At the r2SCAN+U shifted to the HSE06 gap level, CrMoSiO$_6$ (P4$_2$nm, No. 102) shows an ordinary refractive index at 589 nm of 2.55 and an index of refraction for c-polarized light (589 nm) of 2.61.
At the r2SCAN+U level, CaMgTi$_2$O$_6$ (R3, No. 146) shows an atomic volume of 10.9 A^3/atom.
At the r2SCAN meta-GGA level, Ba$_3$Fe$_2$PbSe$_9$ (P$\bar{3}$m1, No. 164) (remark: without LO-TO splitting) shows a maximum zone-center phonon frequency (no LO-TO splitting) of 211 cm-1.
At the r2SCAN+rVV10 level, Y$_6$BiSb$_3$Se$_2$ (C2/m, No. 12) shows a minimum Y–Se interatomic distance of 2.95 Å, a minimum Y–Sb interatomic distance of 3.00 Å and a minimum Y–Bi interatomic distance of 3.06 Å.
According to r2SCAN+rVV10, Tm$_2$S$_2$ICl (Pmm2, No. 25) has an effective hole mass parallel to a of 0.27 mₑ, a hole effective mass along [010] of 1.7 mₑ and a hole effective mass along [001] of 18 mₑ.
According to r2SCAN+rVV10, cubic NbN(100) on anti-ThCr2Si2-type Gd$_2$BiO$_2$(001) has a work of interfacial separation of 1.75 J/m^2, a shortest film–substrate distance of 2.50 Å and a ΔΦ (NbN relative to Gd$_2$BiO$_2$) of -0.760 eV.
At the r2SCAN+rVV10 level, MnZrSe3 (P21/m) (at 600 K) shows an a-axis phonon thermal conductivity κ$_{ph}$ of 0.65 W/m·K, a LTC along the b-axis of 1.2 W/m·K and a lattice thermal conductivity along the c axis of 0.86 W/m·K.
At the r2SCAN+SOC level, FrBiBr6 (R-3) shows an effective mass of electrons of 1.56 mₑ.
At the r2SCAN meta-GGA level, BaAgAu$_2$Zn (I$\bar{4}$m2, No. 119) shows a Ba-5d N(E$_F$) per eV per Ba atom of 0.72, an Ag-4d N(E$_F$) per eV per Ag atom of 0.036, an Au-5d N(E$_F$) per eV per Au atom of 0.066 and a Zn-3d N(E$_F$) per eV per Zn atom of 0.005.
At the r2SCAN meta-GGA level, GaP$_3$O$_9$ (gallium metaphosphate) (Cc, No. 9) shows a conduction-band effective mass at 18° from the a axis of 0.53 mₑ, an electron effective mass along [010] of 0.55 mₑ and an effective mass of electrons at an angle of 18° to the normal of the ab plane of 0.56 mₑ.
At the DFT (PBEsol) level, KNbSe$_3$ (R$\bar{3}$, No. 148) shows a theoretical smallest direct gap of 1.039 eV.
At the r2SCAN shifted to the HSE06 gap with spin–orbit coupling level, Bi$_2$Sn$_3$S$_8$ (C2/m, No. 12) shows a long-wavelength limit of the optical refractive index n$_∞$ of 3.40, an ε$_∞$ of 11.6, a refractive index n (λ = 589 nm) of 3.09, a Δn(λ → ∞) of 0.817, a birefringence (λ = 589 nm) of 0.821 and an E$_{onset}$ (direct absorption, α = 1/μm) of 0.95 eV.
At the r2SCAN meta-GGA level, MgScHf$_2$N$_4$ (Imma, No. 74) shows a resistivity × MFP, worst axis of 19.1 ×10⁻¹⁶ Ω m².
According to DFT (PBEsol), Cd$_5$PbS$_4$Se$_2$ (P3m1, No. 156) (remark: without LO-TO splitting) has a maximum zone-center phonon frequency (no LO-TO splitting) of 296 cm-1.
At the r2SCAN meta-GGA level, the (11-1) surface of In31RhTe16S32 (Cm) shows an E$_{surf}$ of 0.34 J/m^2.
According to r2SCAN with spin–orbit coupling, conduction-band electrons in TlVO$_2$(SO$_4$)·3H$_2$O (P2$_1$, No. 4) (remark: The electrons are so heavy that they may hop rather than move in bands, which the calculation assumes) has a thermopower at 300 K for a doping level of 1e+18 cm⁻³ of -747 μV/K, a thermopower at 300 K for a doping level of 1e+19 cm⁻³ of -548 μV/K, a thermopower at 300 K for a doping level of 1e+20 cm⁻³ of -351 μV/K and a thermopower at 300 K for a doping level of 1e+21 cm⁻³ of -156 μV/K.
At the r2SCAN meta-GGA level, TaV$_2$Ru (F$\bar{4}$3m, No. 216) shows an ε$_1$ at 633 nm of -7.9 and an imaginary part of the dielectric constant at a wavelength of 633 nm of 36.
At the r2SCAN+rVV10 level, Y$_6$MnTe$_2$ (P$\bar{6}$2m, No. 189) shows a site-projected magnetic moment of Mn of 3.62 μ_B.
At the r2SCAN with HSE06 band edges level, a nitrogen-for-sulfur substitution (N$_\text{S}$) in CuGaSeS (I2$_1$2$_1$2$_1$, No. 24) shows an unpaired-spin count for q = 0 of 1 and an unpaired-spin count for q = -1 of 0.00.
At the r2SCAN+rVV10 level, PbLaInCl6 (P-31c) shows a hole effective mass in the ab plane of 1.6 mₑ and a hole effective mass along [001] of 23 mₑ.
At the HSE06 hybrid DFT level, La$_2$TcO$_5$ (I4/m, No. 87) shows a theoretical E$_g$ (direct) of 1.96 eV and a theoretical band gap with SOC of 1.90 eV.
At the r2SCAN meta-GGA level, CeCd$_3$ (Fm$\bar{3}$m, No. 225) shows a lightness in the CIE L*a*b* color space of 78, a colour parameter a* of 1, a colour coordinate b* of 6 and a chroma C* of 6.
At the PET-OMat-S (machine-learned potential) level, CoPt3 (C2/m) (+1.2% biaxial strain in the (001) plane) shows a lowest Γ-point phonon frequency excluding acoustic modes (imaginary reported as negative) of 79.62 cm-1.
According to r2SCAN meta-GGA, Mg$_2$AuGa (P2$_1$/m, No. 11) has a ΔE$_f$ of -0.40 eV per atom.
According to HSE06 hybrid DFT, C$_{17}$H$_{13}$AgClN$_3$O$_4$S (P$\bar{1}$, No. 2) has a theoretical energy band gap of 2.74 eV.
According to HSE06 hybrid DFT, PO (P-3m1) has a theoretical energy band gap of 1.39 eV.
According to optB88-vdW, the (101) surface of SrRuGa (P4/nmm) (7.5 Å film) (remark: doubtful) has a density of electronic states g(E) within roughly 0.2 eV on either side of the Fermi level of 0.487 states/eV per atom.
According to r2SCAN meta-GGA, TiRh4Zn2Al (P4/mmm) has a total e–ph coupling constant of 0.10, a partial λ of the lowest three phonon branches relative to λ$_{tot}$ of 24 %, a superconducting T$_c$ of 0.00 K, a superconducting critical temperature T$_c$ (anisotropic calculation) of 0.00 K, an electronic specific heat coefficient γ including electron-phonon enhancement of 4.4 mJ/(K² mol of formula units) and a sum of the spin-up and spin-down DOS at the Fermi energy of 0.21 per eV per atom.
At the HSE06+BSE level, MgSnSiO$_5$ (Cc, No. 9) shows a real part of the complex refractive index at 589 nm with excitonic effects of 1.857.
According to r2SCAN meta-GGA, Sr2Zn2Ga (C2/m) has a Sr-4d N(E$_F$) per eV per Sr atom of 0.64, a Zn-3d N(E$_F$) per eV per Zn atom of 0.009, a Ga-4s N(E$_F$) per eV per Ga atom of 0.025 and a Ga-4p N(E$_F$) per eV per Ga atom of 0.81.
At the r2SCAN with HSE06 band edges level, a vacant oxygen site (Vac$_\text{O}$) in SrCa$_3$Hf$_4$O$_{12}$ (Pm, No. 6) (1b position, fractional coordinates 0.09, 0.5, 0.49, optimal growth conditions for forming the defect) (remark: further charges may be stable) shows a defect formation energy at the valence band maximum (q = +2) of -6.95 eV, a defect formation energy at the valence band maximum (q = +1) of -3.30 eV and a defect formation energy at the valence band maximum (q = 0) of 1.24 eV.
At the r2SCAN meta-GGA level, Y$_6$N$_5$ (C2/m, No. 12) shows a net magnetic moment μ of 0.00 μB/atom.